Formula	Space group	Method	Remark	Total spin moment per formula unit [μB]
monoclinic C6H6CoN8O4	C2/c, no. 15	r2SCAN+rVV10	-	3.0
orthorhombic Mo3Sb2O12	Pbcn, no. 60	r2SCAN	-	0.00
tetragonal Fe13CoIr2	P4/mmm, no. 123	r2SCAN+rVV10	another spin order may be lower	38.88
rhombohedral BiFeO3	R-3c, no. 167	PBEsol	other calculations of this phase find no net moment	3.11
NbTe2I2	P-1	r2SCAN+rVV10	-	0.00
cubic Nb3Mn	Pm-3n, no. 223	r2SCAN	-	1.93
RbK2TbV2O8	P-3m1	r2SCAN+rVV10	4f moments left out	0.00
monoclinic Ir2Zn3Sn5	P21, no. 4	r2SCAN	-	0.00
trigonal Ni2Fe10O15(SeO3)2	P321, no. 150	r2SCAN+U+rVV10	-	0.00
rhombohedral Co3SeSi2S	R3m, no. 160	PBEsol	-	0.30
tetragonal LiPt2Zn	P4/mmm, no. 123	r2SCAN	-	0.00
rhombohedral Co2TiSnO6	R3, no. 146	PBE+rVV10L	another spin order may be lower	6.0
monoclinic CsFeSiO4	C2, no. 5	r2SCAN	-	0.00
monoclinic Rb2Au2Cd	C2/c, no. 15	r2SCAN	-	0.00
LiNiCuSi	F-43m	r2SCAN	-	0.00
Zr4FeCu3	Pmmm	r2SCAN	another spin order may be lower	1.07
monoclinic La3BiS6	P21/m, no. 11	r2SCAN+rVV10	-	0.00
tetragonal CaAg2PuS4	I-4m2, no. 119	r2SCAN	-	4.21
monoclinic NaZnAlS3	Cc, no. 9	r2SCAN	-	0.00
tetragonal Mn2Fe4MgZnN2	I4/mmm, no. 139	PBEsol	another spin order may be lower	7.76
tetragonal NaIn7Te4Se16	I-4, no. 82	r2SCAN+rVV10	the magnetic order is undecided	2.00
Hf2Ti4HgC4Cl3	P-3m1	PBEsol	-	0.00
orthorhombic ScSI	Pmmn, no. 59	PBE	-	0.00
tetragonal Fe5Ir4	I4/mmm, no. 139	mBEEF	not the ground state	13.6
corundum-type V2O3	R-3c	HSE06	other calculations of this phase find no net moment	4.00
orthorhombic Sr2ZrRuO6	Pmna, no. 53	PBE	another spin order may be lower	2.0
trigonal Sc3Hf3Os4Ir2	P-3m1, no. 164	r2SCAN	-	0.00
monoclinic Sr3PtN2S2	Pm, no. 6	r2SCAN	-	0.00
tetragonal ErRh2PtB	P4/mmm, no. 123	PBEsol	another spin order may be lower	2.88
tetragonal VSiAs	P4/nmm, no. 129	r2SCAN	-	0.00
orthorhombic CuAuCl4	Pccm, no. 49	r2SCAN+D4	-	0.00
tetragonal MgV4Pd2	I4/mmm, no. 139	r2SCAN+rVV10	-	0.00